{"formula": "Li3Lu3Te2O12", "sg": "R3", "xc": "HSE06 hybrid DFT", "cell volume (hexagonal axes, Z = 3) [Å³]": 702.0}
{"formula": "Ag₄Br₂ClI", "sg": "I4̄, tetragonal", "xc": "PET-OMat-S (machine-learned potential)", "cell volume V [Å³]": 506.4, "number of atoms in the cell": 16, "volume per atom [Å³]": 31.65}
{"formula": "Al₂As₂LaRb", "sg": "Pm, monoclinic", "xc": "DFT (PBE)", "unit cell volume (Z = 1) [Å³]": 201.2}
{"formula": "GeO₄Ti", "sg": "I4₁/a, tetragonal", "xc": "MS1", "unit-cell volume (24 atoms) [Å³]": 228.2}
{"formula": "Al₂NiTa", "sg": "P4/mmm, tetragonal", "xc": "HSE06 hybrid DFT", "conventional cell volume (Z = 1) [Å³]": 56.41, "volume per atom [Å³]": 14.10}
{"formula": "As₄GeSiSn₂", "sg": "I4̄2m, tetragonal", "xc": "BEEF-vdW", "unit cell volume [Å³]": 444.1, "number of atoms in the cell": 16}
{"formula": "GeRh₂Sn₆", "sg": "Pmmn, orthorhombic", "xc": "r2SCAN meta-GGA", "cell volume [Å³]": 1674, "number of atoms in the cell": 72, "volume per atom [Å³]": 23.25}
{"formula": "Au₂Ba₂LuScTe₆", "sg": "C2/m, monoclinic", "xc": "PET-OMat-S (machine-learned potential)", "volume of the unit cell [Å³]": 759.5, "number of formula units Z": 2, "volume per atom [Å³]": 31.64}
{"formula": "HO₂Ta", "sg": "R3m, rhombohedral", "xc": "HSE06+D3", "unit cell volume (hexagonal axes, 12 atoms) [Å³]": 118.3}
{"formula": "CsInCl3", "sg": "Pm-3m", "xc": "DFT-LDA", "unit cell volume [Å³]": 147.5, "number of atoms in the cell": 5}
{"formula": "Au₂Pd₅Zn₂", "sg": "C2/m, monoclinic", "xc": "PET-OMAD-S (machine-learned potential)", "cell volume V [Å³]": 265.8, "number of atoms in the cell": 18}
{"formula": "GeHo₂MgO₆", "sg": "P2₁/c, monoclinic", "xc": "r2SCAN meta-GGA", "volume of the unit cell (20 atoms) [Å³]": 216.0}
{"formula": "antimony(III) selenide", "sg": "Pnma, orthorhombic", "xc": "PET-OMat-S+D3(BJ) (machine-learned potential)", "volume of the unit cell (Z = 4) [Å³]": 527.8}
{"formula": "Ni₃Ti", "sg": "Pmmn, orthorhombic", "xc": "r2SCAN meta-GGA", "conventional cell volume [Å³]": 91.69, "number of atoms in the cell": 8}
{"formula": "Ca₂Ga₈Pt₉", "sg": "R3̄m, rhombohedral", "xc": "r2SCAN meta-GGA", "volume of the conventional unit cell (hexagonal axes) [Å³]": 962.2, "number of formula units Z": 3}
{"formula": "dipalladium silicide", "sg": "Immm, orthorhombic", "xc": "HSE06 hybrid DFT", "volume of the conventional unit cell [Å³]": 83.65, "number of atoms in the cell": 6}